Calculated properties

Zr2Mn2C3 [#12] by DFT (r2SCAN) -> elastic constant C46 -14.0 GPa
Ba3FeO5 [#62] by r²SCAN+U -> elastic constant C11 95.8 GPa, elastic constant C12 54.0 GPa, elastic constant C13 38.5 GPa, elastic constant C22 133 GPa, elastic constant C23 43.8 GPa, elastic constant C33 103 GPa
Ca2AgCuF8 [P-1] by DFT (r2SCAN) -> elastic constant C11 94.0 GPa, elastic constant C12 41.1 GPa, elastic constant C13 52.9 GPa, elastic constant C22 126 GPa, elastic constant C23 43.9 GPa, elastic constant C33 93.2 GPa
Fe2ZrF8 [#12] by r²SCAN+U -> elastic constant C11 126 GPa, elastic constant C12 33.6 GPa, elastic constant C13 51.9 GPa, elastic constant C22 166 GPa, elastic constant C23 33.0 GPa, elastic constant C33 100 GPa